{"formula": "C32H28Br2CuN4", "sg": "P-1", "xc": "r²SCAN+rVV10", "J_s [T]": 0.018}
{"formula": "Ni6SbAs", "sg": "P4/mmm", "xc": "r²SCAN", "J_s [T]": 0.13, "P(E_F) [%]": 16}
{"formula": "TlPuCl4", "sg": "C2/c", "xc": "r²SCAN+rVV10", "J_s [T]": 0.32}
{"formula": "Na4NiTeO6", "sg": "P-1", "xc": "r²SCAN+U", "J_s [T]": 0.17}
{"formula": "Fe3Co4", "sg": "R-3m", "xc": "r²SCAN", "J_s [T]": 2.35, "P(E_F) [%]": -44}
{"formula": "Zr3Zn2O", "sg": "P4132", "xc": "r²SCAN", "J_s [T]": 0.076, "P(E_F) [%]": 7}
{"formula": "Cs2Cu3HgF12", "sg": "C2/m", "xc": "r²SCAN", "J_s [T]": 0.065, "P(E_F) [%]": 54}
{"formula": "C16H24Cu3N2O22", "sg": "P-1", "xc": "r²SCAN+rVV10", "J_s [T]": 0.019}
{"formula": "Sr6NiIr", "sg": "C2/m", "xc": "r²SCAN+rVV10", "J_s [T]": 0.003, "P(E_F) [%]": -2}
{"formula": "Nb3Se4S2", "sg": "P3m1", "xc": "r²SCAN+rVV10", "J_s [T]": 0.15, "P(E_F) [%]": -57}
{"formula": "Ce3CuSiS7", "sg": "P63", "xc": "r²SCAN", "J_s [T]": 0.13}
{"formula": "Ba3EuIr2O9", "sg": "C2/c", "xc": "r²SCAN", "J_s [T]": 0.26, "P(E_F) [%]": 91}